First-principles data

PtPd₂Cd in No. 123 | PBEsol+DMFT | electronic specific-heat coefficient γ: 6.440 mJ/(mol K²)
MoAlGe in P3212 | PBEsol+DMFT | electronic specific-heat coefficient γ: 5.607 mJ/(mol K²)
Pt₅NiAg₄ in No. 123 | PBEsol+DMFT | electronic specific-heat coefficient γ: 37.73 mJ/(mol K²)
Sc₂Co₃Ga in No. 166 | PBEsol+DMFT | electronic specific-heat coefficient γ: 19.530 mJ/(mol K²)
NbAu(100) in No. 67, 3.6 Å film | PBEsol+DMFT | electronic specific-heat coefficient γ: 5.598 mJ/(mol K²)
TiAl7 in P2/m | PBEsol+DMFT | electronic specific-heat coefficient γ: 10.584 mJ/(mol K²)
B2 RhGa | PBEsol+DMFT | electronic specific-heat coefficient γ: 1.586 mJ/(mol K²)
WRuNi₂Ge₂ in No. 99 | PBEsol+DMFT | electronic specific-heat coefficient γ: 22.992 mJ/(mol K²)
Ni₃CuO in No. 221 | PBEsol+DMFT | electronic specific-heat coefficient γ: 25.550 mJ/(mol K²)
WNi₄Al in No. 216, on the lattice of WMn4Al | PBEsol+DMFT | electronic specific-heat coefficient γ: 22.224 mJ/(mol K²)
LiRuO₃ in No. 167 | PBEsol+DMFT | electronic specific-heat coefficient γ: 10.900 mJ/(mol K²)
Ti₂V₆C₄AsP₃ in No. 8 | PBEsol+DMFT | electronic specific-heat coefficient γ: 16.50 mJ/(mol K²)
TaWCr₂(110) in No. 225, 4.3 Å film | PBEsol+DMFT | electronic specific-heat coefficient γ: 15.980 mJ/(mol K²)
Pd4Se in P-421c | PBEsol+DMFT | electronic specific-heat coefficient γ: 5.810 mJ/(mol K²)
WV4 in I4/m | PBEsol+DMFT | electronic specific-heat coefficient γ: 20.085 mJ/(mol K²)
TiPdAl in No. 194 | PBEsol+DMFT | electronic specific-heat coefficient γ: 6.303 mJ/(mol K²)
MgLu₂Ni₉ in No. 160 | PBEsol+DMFT | electronic specific-heat coefficient γ: 69.04 mJ/(mol K²)
PdPt₃Se₈ in No. 148 | PBEsol+DMFT | electronic specific-heat coefficient γ: 14.81 mJ/(mol K²)
TaVSi₃C₅ in No. 156 | PBEsol+DMFT | electronic specific-heat coefficient γ: 9.72 mJ/(mol K²)
Ti₂CoAl₅ in No. 123, at 1.5 GPa | PBEsol+DMFT | electronic specific-heat coefficient γ: 20.240 mJ/(mol K²)
NiBi₂ in No. 12, +0.8% uniaxial strain along [001] | PBEsol+DMFT | electronic specific-heat coefficient γ: 3.765 mJ/(mol K²)
Ti₂Cu₃ in No. 129, +2.25% shear strain between [100] and [001] | PBEsol+DMFT | electronic specific-heat coefficient γ: 12.295 mJ/(mol K²)
TaPd₂Au in No. 139, on the lattice of TaPd2Cu | PBEsol+DMFT | electronic specific-heat coefficient γ: 5.560 mJ/(mol K²)
Zr₄NbC₄ in No. 87 | PBEsol+DMFT | electronic specific-heat coefficient γ: 14.175 mJ/(mol K²)